Q: What does r2SCAN+rVV10 give for KBCl4 in P21?
A: The conventional cell volume is 300.6 Å³ and the number of atoms in the cell is 12.

Q: What does DFT (PBE) give for NaSn2As2 in R-3m?
A: The conventional cell volume (hexagonal axes) is 402.0 Å³ and the number of formula units Z is 3.

Q: What does CHGNet 0.3.0 (machine-learned potential) give for Ta4AlC3 in P63/mmc?
A: The conventional cell volume is 205.6 Å³ and the number of atoms in the cell is 16.

Task: estimate the LAK result for Li4GeO4 in Cmcm.
Answer: conventional cell volume (36 atoms) 350.7 Å³

Q: What does WC give for PbSiGe2 in Amm2?
A: The conventional cell volume (16 atoms) is 426.3 Å³.

Task: estimate the vdW-DF-cx result for Pt5Se4 in P21/c.
Answer: conventional cell volume 334.8 Å³ and number of atoms in the cell 18

Q: What does rigid-ion Morse (force field) give for Al4MgZnO8 in F-43m?
A: The conventional cell volume is 523.9 Å³, the number of formula units Z is 4 and the volume per atom is 9.356 Å³.

Q: What does r2SCAN meta-GGA give for Cs4IrO5 in I4?
A: The conventional cell volume is 463.4 Å³ and the number of formula units Z is 2.